At the HSE06 level, silver cadmium tin telluride (Ag2CdSnTe4) [I-42m] shows a highest vibration at Γ, without the longitudinal shift, in HSE06 of 189 cm⁻¹, a strength of the strongest infrared line in HSE06 of 224 km/mol per formula unit, a strength per volume of all the infrared lines in HSE06 of 2.80 km/mol per Å³, a share of the strongest infrared line in the strength of all, in HSE06 of 29 % and a frequency of the strongest infrared line in HSE06 of 178 cm⁻¹.

At the revPBE+D3 level, danburite (CaSi2B2O8) shows a theoretical least direct gap of 5.97 eV.

At the r²SCAN+rVV10 level, α-sulfur [Fddd] shows a distance to the next valence band of 0.12 eV.

At the r²SCAN+rVV10 shifted to the HSE06 gap level, TlSbH2Cl8 [P-1] shows a refractive index at long wavelengths of 1.80, an electronic permittivity of 3.26, a refractive index at 589 nm of 1.85, a birefringence at long wavelengths of 0.078, a birefringence at 589 nm of 0.083 and a Abbe number of 20.

At the r2SCAN level, ScZnAl [Immm] shows a density of 4.29 g/cm³, an energy above competing phases of 22 meV/atom and a states at Fermi level of 0.56 per eV per atom.

At the PBEsol level, CdHgZn2Se4 [P3m1] (at 4 GPa) shows a volume of 23.8 Å³ per atom.

At the r²SCAN and r²SCAN+rVV10 level, ordered SnTe0.25S0.75 [Pm] (remark: signs depend on the cell's orientation) shows a Pockels coefficient (r33) of -11.6 pm/V, a Pockels coefficient (r11) of 8.57 pm/V, a Pockels coefficient (r21) of 3.87 pm/V, a Pockels coefficient (r13) of -2.70 pm/V, a Pockels coefficient (r23) of -2.48 pm/V and a Pockels coefficient (r62) of 2.28 pm/V.

At the RPA+ on r²SCAN's orbitals level, a neutral O vacancy in zinc oxide (net charge 0) (remark: this method missed its lab check) shows a formation energy (against half a free O2 molecule) of 4.41 eV.

At the r2SCAN level, AlGe [P-1] shows a volume of 21.2 Å³ per atom.

At the HSE06+SOC level, conduction electrons in dibarium trisilicate [P21/c] shows a highest power factor over relaxation time (300 K) of 2.8 ×10¹⁰ W/(m K² s), a highest power factor over relaxation time (600 K) of 7.9 ×10¹⁰ W/(m K² s) and a highest power factor over relaxation time (900 K) of 12 ×10¹⁰ W/(m K² s).

At the r²SCAN and HSE06 level, Cu2 O10 P2 U1 [C2/m] shows a static dielectric constant of 7.2.

At the PET-OMat-S (machine-learned potential) level, SmAgO3 [Pm-3m] shows a shear modulus (Hill average) of 40.81 GPa, a Young's modulus (Hill average) of 112.4 GPa, an elastic constant C11 of 290.4 GPa, an elastic constant C12 of 82.74 GPa, an elastic constant C44 of 19.24 GPa and a Poisson's ratio (Hill average) of 0.377.

At the r2SCAN level, strontium niobium oxide (Sr7Nb6O21) [R-3] shows an interband ε2 (3 eV) of 0.00 and an interband ε2 (5 eV) of 3.9.

At the HSE06 level, bismuth magnesium titanate [R3] shows a theoretical least direct gap of 3.96 eV.

At the r²SCAN+rVV10 level, orthorhombic borazane shows an energy above hull of 48 meV/atom, a cohesive energy of 3.45 eV/atom and a density of 0.84 g/cm³. As measured, it has a density of 0.7799 g/cm³ (orthorhombic (low-temperature), 200 K, from measured cell).

At the HSE06 level, O3-NaScO2 [R-3m] shows a theoretical least direct gap of 6.55 eV.